Crystal, Symmetry, Functional, Theoretical band gap [eV], measured
Pb5 S6 Sr1, C2/m, DFT-HSE06, 1.49, -
NbO2F (niobium dioxyfluoride), Cmcm, DD-RSH-CAM with spin-orbit coupling, 5.68, "NbO2F (ReO3 type, Pm-3m): optical gap = 3.1 eV (diffuse reflectance)"
ordered Ni3Sn0.5Si0.5, P4/mmm, DFT-HSE06, 0.00, -
Ir1 Sb1 Te1, P2_13, DFT-HSE06, 1.29, -